Calculations on Bi1 O4 Sm1 in C2/c, No. 15 with DFT (r2SCAN) yield a unit cell volume of 331.4 Å³ and a number of atoms in the cell of 24.

With DFT (r2SCAN), we obtain for Bi1 Hf3 In1 Os2 in I4/mmm, No. 139 a unit cell volume of 578.2 Å³, a number of formula units Z of 4 and a volume per atom of 20.65 Å³.

Calculations on Cs2MgH4 in I4/mmm with vdW-DF2 yield a unit cell volume of 286.1 Å³ and a number of atoms in the cell of 14.

With DFT (PBEsol), we obtain for Cu2 O1 S1 in P-4m2, No. 115 a unit cell volume of 54.45 Å³ and a number of formula units Z of 1.

Calculations on perovskite bismuth indate in Pna2_1, No. 33 with r2SCANh yield a unit cell volume (20 atoms) of 281.0 Å³ and a volume per atom of 14.05 Å³.

With DFT (PBEsol), we obtain for hcp aluminum a unit cell volume (2 atoms) of 32.65 Å³ and a volume per atom of 16.33 Å³.

With r2SCAN+U, we obtain for C1 Fe1 O4 Tl1 in Pbcm, No. 57 a unit cell volume (Z = 4) of 385.0 Å³.

With HSE06+D3, we obtain for Al4 Ga4 S4 Se1 Te3 in P3m1, No. 156 a unit cell volume of 415.3 Å³ and a number of atoms in the cell of 16.

With DFT (r2SCAN), we obtain for Ti6AgBi in Amm2 a unit cell volume (Z = 2) of 290.2 Å³.

Calculations on Ba2 Ge3 Ni1 Pt4 in P-4m2, No. 115 with DFT (r2SCAN) yield a unit cell volume of 204.4 Å³, a number of atoms in the cell of 10 and a volume per atom of 20.44 Å³.

With rev-vdW-DF2, we obtain for Ga1 Hf1 Ti1 Zn1 in I-4m2, No. 119 a unit cell volume (Z = 2) of 134.0 Å³.

Calculations on rock-salt barium telluride in Fm-3m, No. 225 with hybrid DFT (HSE06) yield a unit cell volume of 349.0 Å³ and a number of atoms in the cell of 8.